Computed values

[r2SCAN meta-GGA] NaSr2Y2Os6Si6 in Amm2: total magnetic moment = 0.00 μB per formula unit
[PBE+U] MoCr2BiO8 in C2/m (remark: another spin order may be lower): magnetic moment = 5.00 μB/formula unit
[DFT (PBEsol)] Cr2GaC in C2/m (remark: another spin order may be lower): total spin moment = 1.51 μB per formula unit
[r2SCAN+rVV10] GaOCl in Pmmn: magnetic moment per formula unit = 0.00 μB
[r2SCAN+U] Mn4O3F4 in Fdd2: total magnetic moment per formula unit = 0.00 μB
[r2SCAN meta-GGA] TiTaFe4 in F-43m: net moment = 7.21 μB/formula unit
[r2SCAN meta-GGA] CoNi6Zn in P4/mmm: total magnetic moment = 5.8 μB/formula unit
[r2SCANh] Ba2CoRuO6 in P63mc: magnetic moment per formula unit = 0.00 μB
[WC] Mn2VPO7 in Cm: total magnetic moment per formula unit = 10.00 μB
[r2SCAN+rVV10] Cs2AgGaF6 in C2/m: total magnetic moment = 0.00 μB/formula unit
[r2SCAN meta-GGA] CsZn4P3 in P4/mmm: net magnetic moment per f.u. = 0.00 μ_B
[r2SCAN meta-GGA] Ni6CuAl in P4/mmm: total spin moment per formula unit = 2.75 μB